| crystal | space group | system | functional | remark | result |
|---|---|---|---|---|---|
| type-II clathrate Ge | Fd-3m | In on Ge's site, site 96g at 0.07 0.07 0.37, in the growth that favours it most | r2SCAN with HSE06 band edges | - | formation energy (charge +3, Fermi level at VBM) 1.84 eV; formation energy (charge +2, Fermi level at VBM) 1.28 eV; formation energy (charge 0, Fermi level at VBM) 1.19 eV; formation energy (charge -1, Fermi level at VBM) 1.80 eV |
| Cu2ZnSnS4 | Pmn21 | Sb on Sn's site, in the growth that favours it most | r2SCAN with HSE06 band edges | - | formation energy (charge +1, Fermi level at VBM) 0.41 eV; formation energy (charge 0, Fermi level at VBM) 0.94 eV; formation energy (charge -1, Fermi level at VBM) 1.62 eV |
| inverse spinel Ga2MgO4 | Imma, orthorhombic | O vacancy, site 8i at 0.24 0.25 0.0, in the growth that favours it most | r2SCAN with HSE06 band edges | further charges may be stable | formation energy (charge +2, Fermi level at VBM) -3.99 eV; formation energy (charge +1, Fermi level at VBM) -1.10 eV; formation energy (charge 0, Fermi level at VBM) 1.87 eV |
| BeLiP | P4/nmm, tetragonal | C dopant on a P site, in the growth that favours it most | r2SCAN with HSE06 band edges | - | formation energy (charge 0, Fermi level at VBM) 2.46 eV; formation energy (charge -1, Fermi level at VBM) 2.49 eV |
| AuF4Li | C2/c, monoclinic | antisite Au on the Li sublattice, in the growth that favours it most | r2SCAN with HSE06 band edges | further charges may be stable | formation energy (charge +2, Fermi level at VBM) -1.18 eV; formation energy (charge +1, Fermi level at VBM) -0.81 eV; formation energy (charge 0, Fermi level at VBM) 1.27 eV |
| GaO6SbSr2 | I4/m, tetragonal | antisite Ga on the Sb sublattice, in the growth that favours it most | r2SCAN with HSE06 band edges | - | formation energy (charge -1, Fermi level at VBM) 3.96 eV; formation energy (charge -2, Fermi level at VBM) 5.28 eV |
| AgGaS3Zn | Cm, monoclinic | Ag vacancy, in the growth that favours it most | r2SCAN with HSE06 band edges | further charges may be stable | formation energy (charge +1, Fermi level at VBM) 1.08 eV; formation energy (charge -1, Fermi level at VBM) 1.06 eV |
| MgO3Si ilmenite | - | Li dopant on a Mg site, in the growth that favours it most | r2SCAN with HSE06 band edges | further charges may be stable | formation energy (charge +1, Fermi level at VBM) 1.64 eV; formation energy (charge 0, Fermi level at VBM) 1.42 eV; formation energy (charge -1, Fermi level at VBM) 3.09 eV |
| AsP3Si2Zn2 | C2, monoclinic | O dopant on a P site, site 4c at 0.25 0.76 0.27, in the growth that favours it most | r2SCAN with HSE06 band edges | - | formation energy (charge +1, Fermi level at VBM) 1.07 eV; formation energy (charge 0, Fermi level at VBM) 2.73 eV; formation energy (charge -1, Fermi level at VBM) 3.98 eV |
| Ba2DyO6Sb | Fm-3m, cubic | F dopant on an O site, in the growth that favours it most | r2SCAN with HSE06 band edges | - | formation energy (charge +1, Fermi level at VBM) -1.99 eV; formation energy (charge 0, Fermi level at VBM) 2.54 eV; formation energy (charge -1, Fermi level at VBM) 6.35 eV |
| weberite-type Ca2O7Sb2 | - | Sb vacancy, site 4d at 0.25 0.25 0.75, in the growth that favours it most | r2SCAN with HSE06 band edges | - | formation energy (charge +3, Fermi level at VBM) 3.56 eV; formation energy (charge +2, Fermi level at VBM) 5.03 eV; formation energy (charge -1, Fermi level at VBM) 10.39 eV; formation energy (charge -2, Fermi level at VBM) 12.57 eV; formation energy (charge -3, Fermi level at VBM) 15.09 eV; formation energy (charge -4, Fermi level at VBM) 17.43 eV |
| BaBi4Mg5 | P-3m1, trigonal | Mg self-interstitial, in the growth that favours it most | r2SCAN+rVV10 with HSE06 band edges | further charges may be stable | formation energy (charge +2, Fermi level at VBM) -0.18 eV; formation energy (charge +1, Fermi level at VBM) 0.39 eV; formation energy (charge 0, Fermi level at VBM) 0.97 eV |